DFT results

* HfTa<sub>2</sub>C<sub>3</sub> (I4/mmm), (110) surface, 4.5 Å slab: DFT (PBEsol) E<sub>vac</sub> − E<sub>F</sub> 3.30 eV
* B2 IrGa, (100) surface: r2SCAN meta-GGA E<sub>vac</sub> − E<sub>F</sub> 4.41 eV
* C40 CrSi<sub>2</sub> (P6<sub>2</sub>22), (0001) surface, 6.4 Å slab: DFT (PBEsol) (remark: doubtful) E<sub>vac</sub> − E<sub>F</sub> 4.41 eV [lab value: CrSi2 (P6222): work function 3.7 eV]
* Ta<sub>3</sub>Cu (Pm-3m), (111) surface, 7.0 Å slab: DFT (PBEsol) E<sub>vac</sub> − E<sub>F</sub> 4.73 eV
* ThB<sub>12</sub> (Fm-3m), (001) surface, 11.3 Å slab: r2SCAN meta-GGA E<sub>vac</sub> − E<sub>F</sub> 4.96 eV
* WNiIr<sub>2</sub> (Cmcm), (221) surface, ISPIN = 1: DFT (PBEsol) E<sub>vac</sub> − E<sub>F</sub> 5.27 eV
* C54 TiGe<sub>2</sub> (Fddd), (001) surface, 8.7 Å slab: optB88-vdW E<sub>vac</sub> − E<sub>F</sub> 4.11 eV
* Sr2Ir3Ge (R-3m), (0001) surface: r2SCAN meta-GGA E<sub>vac</sub> − E<sub>F</sub> 1.96 eV
* rammelsbergite (NiAs<sub>2</sub>) (Pnnm), (101) surface, ISPIN = 1: DFT (PBE) E<sub>vac</sub> − E<sub>F</sub> 4.88 eV
* ZrBeSi (P6<sub>3</sub>/mmc), (10-12) surface: r²SCAN+rVV10 E<sub>vac</sub> − E<sub>F</sub> 4.47 eV
* MoSTe, atomically thin sheet, double layer, interlayer rotation 180°, Te at the Mo top site: r²SCAN+rVV10 (remark: doubtful) E<sub>vac</sub> − E<sub>F</sub> 6.02 eV
* monoclinic WP<sub>2</sub>, (100) surface, 3.7 Å slab: rev-vdW-DF2 E<sub>vac</sub> − E<sub>F</sub> 4.91 eV
* NiCuAl (I4mm), (110) surface, 6.2 Å film: r2SCAN meta-GGA E<sub>vac</sub> − E<sub>F</sub> 4.81 eV
* TiGeSi, thin film exposing the (001) face, about 9 Å thick, orientation given in the ordered crystal's axes, with palladium in place of the outermost germanium: SCAN E<sub>vac</sub> − E<sub>F</sub> 4.29 eV
* CoPtCu (P3m1), (11-20) surface, 4.0 Å slab: DFT (PBE) E<sub>vac</sub> − E<sub>F</sub> 4.80 eV
* ThGa<sub>2</sub> (P4/nmm), (112) surface: DFT (PBE) E<sub>vac</sub> − E<sub>F</sub> 3.60 eV
* Mn<sub>2</sub>Sb (P4/nmm), (100) surface, 5.8 Å slab: DFT (PBEsol) (remark: not the ground state) E<sub>vac</sub> − E<sub>F</sub> 4.24 eV
* TaNb3, (110) film, about 12 Å thick: DFT (PBEsol) E<sub>vac</sub> − E<sub>F</sub> 4.69 eV
* HfIrSn (P-62m), (10-10) surface: r2SCAN meta-GGA E<sub>vac</sub> − E<sub>F</sub> 4.13 eV
* LiReAl (P4/nmm), (001) surface: r²SCAN+rVV10 E<sub>vac</sub> − E<sub>F</sub> 3.16 eV
* RaPtP (P2<sub>1</sub>/c), (100) surface: r2SCAN meta-GGA E<sub>vac</sub> − E<sub>F</sub> 1.43 eV
* MoSiC2 (R3m), (11-20) surface, 6.2 Å film: DFT (PBEsol) E<sub>vac</sub> − E<sub>F</sub> 4.49 eV
* Ir<sub>2</sub>SiB<sub>2</sub> (I4/mmm), (105) surface: DFT (PBE) E<sub>vac</sub> − E<sub>F</sub> 5.02 eV
* NiCuSb2 (P-3m1), (0001) surface, no spin: DFT (PBE) E<sub>vac</sub> − E<sub>F</sub> 4.17 eV